- YSc5Ir6 (Cmmm, #65): DFT-r2SCAN nearest-neighbour Sc–Ir distance 2.76 Å, nearest-neighbour Y–Ir distance 2.86 Å
- Cs5Nb2S4Cl9 (Immm, #71): r²SCAN+rVV10 average QTAIM charge of Cs 0.86 e, average QTAIM charge of Nb 1.91 e, average QTAIM charge of S -0.39 e, average QTAIM charge of Cl -0.73 e